Calculated properties

r2SCAN+D3(BJ) gives K4Br3Cl (Pm-3m) (remark: doubtful: it includes the strain energy of another functional's geometry) an enthalpy of mixing ΔH_mix from the Fm-3m end members KCl and KBr of 7.451 meV/atom.